According to HSE06 hybrid DFT, Al5IrNiCo2Ru in Amm2, no. 38 has a unit cell volume (20 atoms) of 247.5 Å³. At the DFT (PBEsol) level, SrAsPN4 in Cc, no. 9 shows a unit cell volume of 370.6 Å³ and a number of formula units Z of 4. According to DFT (PBE), Al2Zn3Pd3 in Pmm2, no. 25 has a cell volume V of 118.1 Å³ and a number of atoms in the cell of 8. At the HSE06+D3(BJ) level, SnGe5P6 in Cm, no. 8 shows a cell volume (Z = 2) of 512.1 Å³. At the r2SCAN+D3(BJ) level, Ga3In3S3Te2Se in P31m, no. 157 shows a unit-cell volume (12 atoms) of 329.5 Å³. According to r2SCAN meta-GGA, Al2Ga5P3Sb4 in R3m, no. 160 has a unit cell volume (hexagonal axes) of 1056 Å³ and a number of formula units Z of 3. At the r2SCAN meta-GGA level, InAuO2 in Cmcm, no. 63 shows a cell volume V (Z = 40) of 2363 Å³ and a volume per atom of 14.77 Å³. According to OFR2, L11 CuNi in R-3m, no. 166 has a volume of the unit cell (hexagonal axes, 6 atoms) of 64.32 Å³ and a volume per atom of 10.72 Å³. At the EAM (force field) level, Al4CuTi in I4/mmm, no. 139 shows a unit cell volume of 240.1 Å³ and a number of atoms in the cell of 12. According to EAM (force field), Al8MoTi3 in Amm2, no. 38 has a volume of the conventional unit cell of 409.5 Å³ and a number of atoms in the cell of 24. According to MS-PBEl, CuGaSn2O6 in R3 has a unit cell volume (hexagonal axes) of 349.4 Å³ and a number of atoms in the cell of 30. At the DFT (PBEsol) level, CdLa5S8 in I-4 shows a unit cell volume (28 atoms) of 636.9 Å³. At the r2SCAN meta-GGA level, Sn15Rh8Nd5 in Pm, no. 6 shows a volume of the unit cell (28 atoms) of 608.7 Å³. According to r2SCAN+rVV10, NaScS2O8 in C2/m, no. 12 has a unit cell volume (Z = 2) of 303.6 Å³. According to PBE+U, marcasite-type FeSe2 in Pnnm has a cell volume V of 129.3 Å³ and a number of formula units Z of 2. According to DFT (PBEsol), AlTaO4 in Pbcn has a cell volume V (24 atoms) of 240.5 Å³. According to r2SCAN meta-GGA, Bi2Pb2In2Te in R-3m, no. 166 has a conventional cell volume (hexagonal axes, Z = 3) of 692.6 Å³ and a volume per atom of 32.98 Å³. According to DFT-LDA, Zn3MgS2Se2 in P3m1, no. 156 has a unit-cell volume (8 atoms) of 168.8 Å³. According to HSE06 hybrid DFT, Pt2TiO6 in P2/m has a volume of the conventional unit cell of 189.2 Å³ and a number of atoms in the cell of 18. According to EAM (force field), CuPd3Pt2 in P4/mmm, no. 123 has a unit cell volume of 85.73 Å³ and a number of atoms in the cell of 6. According to r2SCAN meta-GGA, V2ZrTaN4 in Pmm2, no. 25 has a conventional cell volume of 81.01 Å³, a number of atoms in the cell of 8 and a volume per atom of 10.13 Å³. At the r2SCAN meta-GGA level, CaSbO2I in Cmmm, no. 65 shows a unit cell volume of 413.8 Å³ and a number of formula units Z of 4. At the r2SCAN+rVV10 level, PtV5Te12 in Cm shows a unit-cell volume (Z = 2) of 946.1 Å³ and a volume per atom of 26.28 Å³. According to CHGNet 0.3.0 (machine-learned potential), LaB6 in Pm-3m has a cell volume V (7 atoms) of 71.86 Å³. According to r2SCAN meta-GGA, GaNiPr in Pnma, no. 62 has a cell volume V of 230.0 Å³, a number of atoms in the cell of 12 and a volume per atom of 19.17 Å³. At the HSEsol level, CdZn2Pd6V3 in Cmmm, no. 65 shows a cell volume V of 335.5 Å³ and a number of formula units Z of 2. At the DFT-LDA level, Sn2ZnCa4 in R-3m, no. 166 shows a volume of the conventional unit cell (hexagonal axes, 21 atoms) of 591.1 Å³. According to DFT (PBEsol), Fe2Co3MnNi2 in Pmmm has a unit-cell volume of 86.88 Å³, a number of atoms in the cell of 8 and a volume per atom of 10.86 Å³. According to DFT (PBE), hexagonal close-packed Li has a unit cell volume of 40.56 Å³ and a number of atoms in the cell of 2. According to r2SCAN meta-GGA, Ti2AgAl in P4/mmm has a unit-cell volume of 66.36 Å³ and a number of formula units Z of 1. At the DFT (PBEsol) level, scheelite-type BaWO4 in I41/a shows a volume of the unit cell of 397.5 Å³ and a number of formula units Z of 4. According to DFT (PBEsol), Ni2PdPtSi4 in Pm, no. 6 has a cell volume V (8 atoms) of 106.0 Å³ and a volume per atom of 13.25 Å³.